{"compound": "(100)-oriented F3OV surface", "space_group": "P21/c, no. 14", "system": "top layer F, then O", "method": "r²SCAN+rVV10", "surface energy per unit area [J/m²]": 0.1}
{"compound": "(10-10)-oriented CoLa2Si3 surface", "space_group": "P6/mmm, no. 191", "system": "top layer a half layer of La, then 2 Si", "method": "DFT (r2SCAN)", "surface energy per unit area [J/m²]": 1.5}
{"compound": "(100)-oriented Co2Fe13 surface", "space_group": "C2/m, no. 12", "method": "DFT (r2SCAN)", "surface energy per unit area [J/m²]": 2.7}
{"compound": "(101)-oriented AgAl2CuTe4 surface", "space_group": "I-4, no. 82", "method": "DFT (r2SCAN)", "surface energy per unit area [J/m²]": 0.4}
{"compound": "(0001)-oriented AgBi5Te2 surface", "space_group": "P-3m1, no. 164", "method": "r²SCAN+rVV10", "surface energy per unit area [J/m²]": 0.2}
{"compound": "(11-20)-oriented Au3Cu surface", "space_group": "R-3m, no. 166", "system": "d_slab = 4.3 Å", "method": "hybrid DFT (HSE06)", "remark": "doubtful: it includes the strain energy of another functional's geometry", "surface energy per unit area [J/m²]": 1.1}
{"compound": "(10-10)-oriented Cr2Nb surface", "space_group": "P63/mmc, no. 194", "system": "d_slab = 4.2 Å", "method": "DFT-PBEsol", "surface energy per unit area [J/m²]": 3.3}
{"compound": "Mn", "space_group": "I-43m", "system": "(110) surface, ending in 2 Mn over 2 Mn and Mn", "method": "DFT (r2SCAN)", "surface energy per unit area [J/m²]": 1.6}
{"compound": "InAl4BiSb4", "space_group": "R3m", "system": "(0001) surface", "method": "r²SCAN+rVV10", "remark": "may be polar", "surface energy per unit area [J/m²]": 0.8}
{"compound": "(312)-oriented CuSi3Sr3Zn2 surface", "space_group": "Cmcm, no. 63", "method": "DFT (LDA)", "surface energy per unit area [J/m²]": 1.0}
{"compound": "(0001)-oriented rhombohedral AgSbTe2 surface", "system": "top layer a half layer of Ag, then Te", "method": "r²SCAN+rVV10", "surface energy per unit area [J/m²]": 0.5}
{"compound": "(11-22)-oriented 6H-BaFeO3 surface", "method": "DFT (r2SCAN)", "surface energy per unit area [J/m²]": 1.0}
{"compound": "(21-30)-oriented Al3CoNi2Y3 surface", "space_group": "P-62m, no. 189", "system": "non-spin-polarized", "method": "DFT (r2SCAN)", "surface energy per unit area [J/m²]": 1.6}
{"compound": "(11-1)-oriented AgAsBaS3 surface", "space_group": "C2/m, no. 12", "system": "top layer a half layer of S, then As", "method": "r²SCAN+rVV10", "surface energy per unit area [J/m²]": 0.4}
{"compound": "(10-10)-oriented Co5Mn surface", "space_group": "P-62m, no. 189", "method": "DFT (r2SCAN)", "surface energy per unit area [J/m²]": 1.9}
{"compound": "(100)-oriented Mg8Pd surface", "space_group": "I4/mmm, no. 139", "system": "top layer Mg, then 2 Mg", "method": "DFT (r2SCAN)", "surface energy per unit area [J/m²]": 0.7}
{"compound": "(110)-oriented half-Heusler NiSbTi surface", "system": "non-spin-polarized", "method": "DFT-PBEsol", "surface energy per unit area [J/m²]": 1.2}
{"compound": "(110)-oriented Al5AsP4 surface", "space_group": "Cmc21, no. 36", "method": "DFT (r2SCAN)", "surface energy per unit area [J/m²]": 0.9}
{"compound": "(010)-oriented Al4Ge2Mn3 surface", "space_group": "Fdd2, no. 43", "method": "DFT (r2SCAN)", "surface energy per unit area [J/m²]": 1.0}
{"compound": "(120)-oriented Co2CrSi2V surface", "space_group": "Pmn21, no. 31", "method": "DFT (r2SCAN)", "surface energy per unit area [J/m²]": 2.4}
{"compound": "(001)-oriented AgGaHg2S4 surface", "space_group": "I-42m, no. 121", "system": "top layer a half layer of Hg, then 2 S", "method": "DFT (r2SCAN)", "surface energy per unit area [J/m²]": 0.2}
{"compound": "(11-20)-oriented Bi3Cu2O14Sb3 surface", "space_group": "R-3m, no. 166", "method": "DFT (r2SCAN)", "surface energy per unit area [J/m²]": 0.9}
{"compound": "Nb4NiGa", "space_group": "P4/mcc", "system": "(310) surface, no spin", "method": "DFT (r2SCAN)", "surface energy per unit area [J/m²]": 2.6}
{"compound": "(10-10)-oriented SnYZn surface", "space_group": "P63/mmc, no. 194", "system": "top layer a half layer of Y, then ZnSn", "method": "DFT (r2SCAN)", "surface energy per unit area [J/m²]": 1.4}